Computed values

crystal	space group	method	volume of the unit cell (Z = 1) [Å³]
Mg4ScAg	P4/mmm	TM	124.4